DFT results

r2SCAN's bands fitted to HSE06's (with spin-orbit coupling) gives Ag1 Al1 Ge1 Te4 in I-4 a band gap of the bands used, in HSE06 with spin-orbit coupling of 0.88 eV. r2SCAN's bands fitted to HSE06's (with spin-orbit coupling) predicts that Cu2 Ge1 S3 Te1 Zn1 in Cm has a band gap of the bands used, in HSE06 with spin-orbit coupling of 1.15 eV. r2SCAN's bands fitted to HSE06's (with spin-orbit coupling) predicts that GeSb2Te in R3m (temperature: 600, bands: hse06, carriers: electrons, doping: 19) has a band gap of the bands used, in HSE06 with spin-orbit coupling of 0.12 eV. r2SCAN's bands fitted to HSE06's (with spin-orbit coupling) gives Au2 Ba1 S2 in I4<sub>1</sub>/amd (temperature: 600, bands: hse06, carriers: holes, doping: 19) a band gap of the bands used, in HSE06 with spin-orbit coupling of 2.35 eV. r2SCAN's bands fitted to HSE06's (with spin-orbit coupling) gives Nb2 Se4 Sr1 in Pbcm (temperature: 600, bands: hse06, carriers: holes, doping: 19) a band gap of the bands used, in HSE06 with spin-orbit coupling of 1.06 eV. r2SCAN's bands fitted to HSE06's (with spin-orbit coupling) predicts that Ag1 Cu3 O2 in Cmce (temperature: 600, bands: hse06, carriers: holes, doping: 19) has a band gap of the bands used, in HSE06 with spin-orbit coupling of 1.72 eV. r2SCAN's bands fitted to HSE06's (with spin-orbit coupling) predicts that Cd1 Sb2 in I4<sub>1</sub>22 (temperature: 300, bands: hse06, carriers: holes, doping: 19) has a band gap of the bands used, in HSE06 with spin-orbit coupling of 0.34 eV. r2SCAN's bands fitted to HSE06's (with spin-orbit coupling) predicts that hexagonal zinc telluride in P6<sub>3</sub>mc (temperature: 600, bands: hse06, carriers: holes, doping: 19) has a band gap of the bands used, in HSE06 with spin-orbit coupling of 2.04 eV. r2SCAN's bands fitted to HSE06's (with spin-orbit coupling) predicts that BiS2 in C2/m has a band gap of the bands used, in HSE06 with spin-orbit coupling of 1.23 eV. r2SCAN's bands fitted to HSE06's (with spin-orbit coupling) predicts that wurtzite cadmium selenide in P6<sub>3</sub>mc has a band gap of the bands used, in HSE06 with spin-orbit coupling of 1.45 eV.